Compound  Symmetry  Theory  Result
ZnGa₃As₄  I4̄2m, #121  r²SCAN  energy above hull 51 meV/atom; cohesive energy 3.03 eV/atom; states at Fermi level 0.30 per eV per atom; unenhanced Sommerfeld coefficient 5.60 mJ/(mol K²); density 5.28 g/cm³
Cs4KLiFe2F12  R-3m  r2SCAN+U  vibrational entropy (50 K) 102 J/(mol K); vibrational entropy (100 K) 252 J/(mol K); vibrational entropy (200 K) 486 J/(mol K); vibrational entropy (298 K) 656 J/(mol K); vibrational entropy (600 K) 982 J/(mol K); vibrational entropy (1000 K) 1232 J/(mol K)
HfTiZnN  Cmcm, #63  PBEsol+DMFT  electronic heat capacity coefficient γ 5.044 mJ/(mol K²)
CaSn  Cmcm  r²SCAN  energy above hull 10 meV/atom; cohesive energy 3.41 eV/atom; states at Fermi level 0.39 per eV per atom; unenhanced Sommerfeld coefficient 1.84 mJ/(mol K²); density 4.35 g/cm³; formation energy with spin-orbit coupling -0.742 eV/atom